Calculated properties

1. CrN6Ti5 in No. 12: GGA-PBEsol (remark: not the ground state) unit cell volume (24 atoms) 219.4 Å³, volume per atom 9.142 Å³
2. NiRh5Al4 in P4/mmm: r²SCAN cell volume (10 atoms) 130.7 Å³, volume per atom 13.07 Å³
3. AuCu7 in No. 225: GFN1-xTB (tight binding) conventional cell volume 464.5 Å³, number of formula units Z 4, volume per atom 14.52 Å³
4. PtRu3 in No. 221: rSCAN unit-cell volume 55.66 Å³, number of formula units Z 1, volume per atom 13.92 Å³
5. Ge3Si3Sn2 in No. 8: LDA volume of the unit cell 374.3 Å³, number of formula units Z 2
6. GeO8Ti3 in No. 160: LDA cell volume V (hexagonal axes, Z = 3) 817.2 Å³
7. AlGaInLuO6 in No. 8: PBE+D3 volume of the conventional unit cell 234.7 Å³, number of formula units Z 2
8. β-trilithium vanadate: GGA-PBEsol unit cell volume (Z = 2) 168.0 Å³